Simulation summary

DFT-PBEsol predicts that Cs₂ZrCl₃I₃ [R3m, #160] has a cell volume (hexagonal axes) of 1042 Å³ and a number of formula units Z of 3. DFT-r2SCAN predicts that ZrCoGe [Pnma, #62] has a cell volume of 187.3 Å³ and a number of atoms in the cell of 12. DFT (LDA) gives white P [P-1] a cell volume (24 atoms) of 538.9 Å³. AM05 predicts that Mg₂CdZnSe₂S₂ [Amm2, #38] has a cell volume of 386.4 Å³, a number of atoms in the cell of 16 and a volume per atom of 24.15 Å³. DFT-PBEsol gives RbLiMgSe₂ [I4̄m2, #119] a cell volume (Z = 2) of 255.4 Å³ and a volume per atom of 25.54 Å³. DFT-r2SCAN predicts that Ag₂PbS₃ [Cmc2₁, #36] has a cell volume (Z = 4) of 611.9 Å³ and a volume per atom of 25.49 Å³. DFT-r2SCAN gives La₂GeS₅ [P2₁/c, #14] a cell volume (32 atoms) of 768.6 Å³ and a volume per atom of 24.02 Å³. OFR2 gives C15 CaAl₂ a cell volume (Z = 8) of 501.1 Å³ and a volume per atom of 20.88 Å³.